FePt₈Ga₂ (space group C2/m)
functional: DFT-r2SCAN
plasma frequency: 3.33 eV
rms Fermi velocity: 2.95 ×10⁵ m/s
resistivity times mean free path: 15.7 ×10⁻¹⁶ Ω m²
lowest plasma frequency: 2.98 eV
highest plasma frequency: 3.66 eV
resistivity times mean free path along best axis: 13.7 ×10⁻¹⁶ Ω m²

Pb3ZnSeTe3 (space group Amm2)
functional: DFT-PBEsol
lowest optical phonon at the zone centre (negative if imaginary): 27.10 cm⁻¹

Cu₇P (space group Fm3̄m)
functional: DFT-r2SCAN
interband ε2 (0.5 eV): 118
interband ε2 (0.75 eV): 98
interband ε2 (1 eV): 72
interband ε2 (1.25 eV): 46
interband ε2 (1.5 eV): 23
interband ε2 (2 eV): 13

NaCuCdF₆ (space group P3̄1c)
functional: DFT-r2SCAN
electron mass (in the ab plane): 31 m_e
electron mass (along c): 49 m_e

Sr₃Pt₃Zn (space group Cmcm)
functional: DFT-r2SCAN
volume: 24.5 Å³/atom

NiGaAs (space group F4̄3m)
functional: DFT-r2SCAN
formation energy: -0.28 eV/atom

hexagonal close-packed Ir
functional: DFT-PBEsol
lowest optical phonon at the zone centre (negative if imaginary): 127.4 cm⁻¹

RbScTe₂ (space group P6₃/mmc)
functional: DFT-r2SCAN
lowest optical phonon at the zone centre (negative if imaginary): 31.86 cm⁻¹
mean electronic relative permittivity: 6.886
long-wavelength refractive index (mean over directions): 2.624